{"compound": "Ag₅Ti", "space_group": "Cmmm, no. 65", "method": "DFT-LDA", "remark": "doubtful: it includes the strain energy of another functional's geometry", "formation energy [eV per atom]": 0.12}
{"compound": "CoCaBaN₂", "space_group": "C2/m, no. 12", "method": "MS1", "remark": "doubtful: it includes the strain energy of another functional's geometry", "formation energy [eV per atom]": -0.50}
{"compound": "AlMgCa", "space_group": "P-62m, no. 189", "method": "TM", "remark": "doubtful: it includes the strain energy of another functional's geometry", "formation energy [eV per atom]": -0.13}
{"compound": "PdNi₂Ti", "space_group": "P4/mmm, no. 123", "method": "DFT-LDA", "remark": "doubtful: it includes the strain energy of another functional's geometry", "formation energy [eV per atom]": -0.53}
{"compound": "Ti2CF2", "space_group": "P-3m1", "system": "sheet, 1 layer", "method": "mBEEF", "remark": "doubtful: it includes the strain energy of another functional's geometry", "formation energy [eV per atom]": -2.33}
{"compound": "vanadium tribromide", "space_group": "P-1, no. 2", "method": "r2SCAN+U+rVV10", "formation energy [eV per atom]": -1.05, "measured": "VBr3 (R-3): formation enthalpy = -433.5 kJ/mol, or -1.123 eV/atom (298 K)"}
{"compound": "MoGa₂O₅", "space_group": "C2/m, no. 12", "method": "r2SCAN meta-GGA", "formation energy [eV per atom]": -1.83}
{"compound": "MgMnNi2", "space_group": "P4/mmm", "method": "r2SCAN meta-GGA", "formation energy [eV per atom]": -0.20}